Computed values

Mn4NbP2 (No. 136)
functional: DFT-r2SCAN
mean atomic volume: 12.4 A^3/atom

rocksalt indium phosphide (No. 225)
functional: linear response in r2SCAN
r2SCAN electron-phonon coupling constant λ including any spin-orbit correction: 1.12

tin selenide (SnSe) (No. 221), at the lattice parameters of SnTe
functional: DFT-r2SCAN
average nearest-neighbor distance: 3.363 Å
average of the 8 shortest interatomic distances from the Se site: 3.363 Å

Be16Cu4Pt3Ge (No. 215)
functional: DFT-r2SCAN
net spin moment: 0.00 Bohr magnetons per atom

CoRb2I4 (No. 11)
functional: r2SCAN+U+rVV10 shifted to the HSE06 gap
n∞: 1.84
optical permittivity ε_opt: 3.40
refractive index n (λ = 589 nm): 1.90
static electronic birefringence: 0.007
Δn at 589 nm: 0.013
Abbe coefficient: 19

HgZn4S4Te (R3m)
functional: DFT-HSE06
calculated smallest direct gap: 0.852 eV

CdNi4Nd (No. 216)
functional: DFT-r2SCAN
remark: metallic, and in good metals electrons carry most of the heat
ratio of bulk modulus to shear modulus: 2.37
longitudinal wave velocity: 4.80 km s⁻¹
transverse elastic wave velocity vt: 2.49 km s⁻¹
mean sound speed: 2.79 km s⁻¹
θD: 339 K
lower limit of lattice thermal conductivity: 0.91 W/m-K

SnGe7SeTe7 (No. 8)
functional: DFT-PBEsol
ΔHf: -0.13 eV per atom

ZnPd9Sc2 (No. 123)
functional: DFT-r2SCAN
elastic stiffness constant C11: 199 GPa
elastic stiffness constant C12: 143 GPa
elastic stiffness constant C13: 143 GPa
elastic stiffness constant C33: 199 GPa
elastic stiffness constant C44: 83.3 GPa
elastic stiffness constant C66: 77.8 GPa

Ga13Fe11O32 (No. 2)
functional: r2SCAN+U
average Fe Bader charge: 1.60 e
average Ga Bader charge: 1.95 e
average O Bader charge: -1.34 e

K3(CO3)F (R-3c), holes
functional: HSE06 with spin–orbit coupling
remark: The holes are so heavy that they may hop rather than move in bands, which the calculation assumes
thermoelectric power at 900 K and a carrier density of 1e+18 cm⁻³: 794 μV K⁻¹
thermoelectric power at 900 K and a carrier density of 1e+19 cm⁻³: 596 μV K⁻¹
thermoelectric power at 900 K and a carrier density of 1e+20 cm⁻³: 397 μV K⁻¹
thermoelectric power at 900 K and a carrier density of 1e+21 cm⁻³: 195 μV K⁻¹

Fe3NiN (Pm-3m)
functional: r2SCAN+DMFT at 600 K with a fixed double counting
magnetic-ion PDOS normalized to the total DOS at the poorer DMFT gap edge (0 when the gap is absent or determined by a wide band): 0.00 %
DMFT lasting moment m averaged over the Fe sites: 1.43 Bohr magnetons

Ac2PbBr2 (No. 166)
functional: r2SCAN+rVV10
layer exfoliation energy: 11.2 meV/Å²
exfoliation energy E_exf: 44 meV per atom
interlayer binding energy for an energetically more favourable stacking: 15.5 meV/Å²

SrSi7N10 (No. 7)
functional: DFT-r2SCAN
specific heat capacity at constant volume cV (T = 298 K): 0.594 kJ/(kg K)

Y3ScC2Se2 (P3m1), (11-20) surface, 9.1 Å film
functional: DFT (LDA)
remark: doubtful: it includes the strain energy of another functional's geometry
E_surf: 1.60 J m-2

InNiAg2F8 (No. 10)
functional: DFT-HSE06
largest sphere-integrated Ni moment magnitude: 1.73 Bohr magnetons
largest sphere-integrated Ag moment magnitude: 0.33 Bohr magnetons

Pm-3m RbAu(110) on R3m InSe(0001)
functional: r2SCAN+rVV10
W_sep: 0.30 J m-2
shortest nearest-neighbour distance across the interface: 3.15 Å
interface dipole: -0.82 eV

CoGe2 (P42/mnm), +3% biaxial strain in the (001) plane
functional: DFT-HSE06
N(E) within ~0.2 eV of EF: 0.345 states/eV per atom
strain energy Es: 16.85 meV per atom
average in-plane stress (tensile positive): 5.399 GPa

Ta2Cu3K3S8 (No. 15)
functional: r2SCAN+rVV10
formation energy relative to the convex hull: 0.0 meV per atom
energy of cohesion: 4.65 eV per atom
mass density: 3.93 g cm⁻³
formation energy with SOC: -1.116 eV per atom

SrLaMg4Pt2 (Amm2)
functional: DFT-r2SCAN
absorptive part of the interband relative permittivity at 0.5 eV: 84
absorptive part of the interband relative permittivity at 0.75 eV: 48
absorptive part of the interband relative permittivity at 1 eV: 34
absorptive part of the interband relative permittivity at 1.25 eV: 25
absorptive part of the interband relative permittivity at 1.5 eV: 19
absorptive part of the interband relative permittivity at 2 eV: 16

BiLaSb (No. 63)
functional: r2SCAN+rVV10
absorptive part of the interband relative permittivity at 0.5 eV: 37
absorptive part of the interband relative permittivity at 0.75 eV: 29
absorptive part of the interband relative permittivity at 1 eV: 18
absorptive part of the interband relative permittivity at 1.25 eV: 14
absorptive part of the interband relative permittivity at 1.5 eV: 13
absorptive part of the interband relative permittivity at 2 eV: 18

GaZnLi (No. 62)
functional: DFT-r2SCAN
ΔHf: -0.21 eV per atom

AuRh2Ba5 (No. 140)
functional: DFT-r2SCAN
absorptive part of the interband relative permittivity at 0.5 eV: 51
absorptive part of the interband relative permittivity at 0.75 eV: 26
absorptive part of the interband relative permittivity at 1 eV: 24
absorptive part of the interband relative permittivity at 1.25 eV: 19
absorptive part of the interband relative permittivity at 1.5 eV: 21
absorptive part of the interband relative permittivity at 2 eV: 16

YW2Fe10 (Immm)
functional: DFT-r2SCAN
dNN(Fe–Fe): 2.40 Å
dNN(W–W): 2.46 Å
shortest Y–Fe distance: 3.00 Å